* rubidium tribromide in R-3m: PBEsol, on the structure from r²SCAN+rVV10, of the electrons alone, at long wavelengths refractive index in PBEsol 1.996, birefringence in PBEsol 0.777